Calculated properties

Calculations on NH$_4$MnBr$_3$ (space group P6$_3$, hexagonal) with r2SCAN+U+rVV10 yield a mean Mn spin magnetic moment including the spin polarization it induces of 5 μB.
Calculations on C$_{\mathrm{N}}$-V$_{\mathrm{Al}}$ in 2H-AlN with HSE (remark: C_N–v_Al(-4) may not be converged; C_N–v_Al can rearrange into a lower defect; shallow levels aren't counted) yield a most negative stable charge state of -4 e.
With r²SCAN, we obtain for Sc3Mg7 (space group C2/m) a Sc-3d N(E$_F$) per eV per Sc atom of 1.52.
With HSE06 with spin–orbit coupling, we obtain for In0.5625Ga0.4375As/Al0.375Ga0.625As0.8125Sb0.1875 on In0.375Ga0.625As(001) a conduction-band edge of Al$_{0.375}$Ga$_{0.625}$As$_{0.8125}$Sb$_{0.1875}$ above that of In$_{0.5625}$Ga$_{0.4375}$As of 0.653 eV, a valence-band edge of In$_{0.5625}$Ga$_{0.4375}$As above that of Al$_{0.375}$Ga$_{0.625}$As$_{0.8125}$Sb$_{0.1875}$ of 0.037 eV, a calculated energy gap of In$_{0.5625}$Ga$_{0.4375}$As of 0.629 eV and a calculated energy gap of Al$_{0.375}$Ga$_{0.625}$As$_{0.8125}$Sb$_{0.1875}$ of 1.319 eV.
With PET-OMAD-S (machine-learned potential), we obtain for Au3Cu (space group Pm-3m) (-4.5% uniaxial strain along [111], other dimensions held) a lowest zone-centre optic mode frequency (negative when imaginary) of 92.39 cm-1.
Calculations on O$_{\mathrm{i}}$ in ZnGa$_2$O$_4$ (space group Imma, orthorhombic) with r2SCAN with HSE06 band edges (remark: further charges may be stable) yield a number of unpaired electrons per defect of charge 0 of 0.00, a number of unpaired electrons per defect of charge -1 of 1 and a number of unpaired electrons per defect of charge -2 of 0.00.
With r2SCAN+U ΔSCF, scaled to measurement, we obtain for Cs$_4$Na$_2$Gd$_2$H$_3$F$_9$ (space group Pm$\bar{3}$m, cubic) an estimated E$_{abs}$ (Ce³⁺, lowest 4f→5d) of 2.19 eV.
With LDA, we obtain for Hf$_2$NbIn (space group Cmcm, orthorhombic) a N(E) within ~0.2 eV of E$_F$ of 0.923 states/eV per atom.
With r2SCAN with HSE06 band edges, we obtain for Sm$_{\mathrm{Sr}}$ in SrAl$_4$O$_7$ (space group C2/c, monoclinic) (growth conditions giving the lowest defect formation energy) (remark: further charges may be stable) a formation energy with the Fermi level at midgap of -0.85 eV.
With r²SCAN, we obtain for P on C's site next to Si on C's site in C (space group Fd-3m) a binding energy of the complex for P$_{\mathrm{C}}^{1+}$ + Si$_{\mathrm{C}}^{0}$ ⇌ (P$_{\mathrm{C}}$–Si$_{\mathrm{C}}$)$^{1+}$ (positive means attraction) of -1.87 eV.
Calculations on amorphous Zr50N40Ta10 with r²SCAN (remark: a learned potential made the glass; some cells are partly ordered; this method failed its lab check) yield a thermal conductivity at 300 K of 3.10 W/(m·K), an electronic thermal conductivity at 300 K of 2.54 W/(m·K) and a vibrational thermal conductivity κ$_{vib}$ (300 K) of 0.56 W/(m·K).
Calculations on CaPu$_2$B$_{10}$O$_{19}$ (space group C2, monoclinic) with HSE yield a calculated lowest direct bandgap of 3.63 eV.
With r²SCAN, we obtain for La8Cu3O16 (space group P1) a m* of holes at 19° from the c-axis of 2.8 m0, an effective mass of holes at 12° to the ac-plane normal of 5.7 m0 and a hole effective mass at 15° from the a axis of 10 m0.
With r2SCAN with HSE06 band edges, we obtain for N$_{\mathrm{As}}$ in TaRuAs (space group F$\bar{4}$3m, cubic) (remark: further charges may be stable) a number of unpaired electrons per defect of charge +2 of 2, a number of unpaired electrons per defect of charge 0 of 0.00, a number of unpaired electrons per defect of charge -1 of 1, a number of unpaired electrons per defect of charge -2 of 0.00, a number of unpaired electrons per defect of charge -3 of 1 and a number of unpaired electrons per defect of charge -4 of 0.00.
With r2SCAN+rVV10, from the optical spectrum, we obtain for Hf2NbTc3 (space group P4/mmm) a Drude plasma frequency of 6.46 eV.
Calculations on LuSc$_2$InN$_4$ (space group P2/m, monoclinic) with GGA-PBEsol yield a v$_t$ (polycrystal) of 4.200 km s⁻¹ and a Debye temperature from elastic constants of 604.0 K.